Computed values

| Compound | Symmetry | System | Functional | Remark | Surface energy σ [J/m^2] |
|---|---|---|---|---|---|
| (010)-oriented Be2GeSiN4 surface | Pc | - | r²SCAN+rVV10 | - | 2.5 |
| (10-17)-oriented LiNbO3-type zinc metastannate surface | R3c | - | DFT (PBEsol) | may be polar | 1.4 |
| (20-25)-oriented Ti2MnCo3 surface | R-3m | - | r2SCAN meta-GGA | - | 2.5 |
| (2-1-13)-oriented Chevrel Mo3Se4 surface | - | - | RPBE | - | 0.2 |
| (310)-oriented Ti2Ga2Al surface | P4/m | - | r²SCAN+rVV10 | - | 1.9 |
| Ca8Y | I4/mmm | (001) surface, 10.9 Å film | SevenNet-0 (machine-learned potential) | - | 0.3 |
| (100)-oriented CaSn2O5 surface | Pbam | - | r2SCAN meta-GGA | - | 1.0 |
| (10-17)-oriented As2PoSe2 surface | R-3m | - | r²SCAN+D4 | - | 0.4 |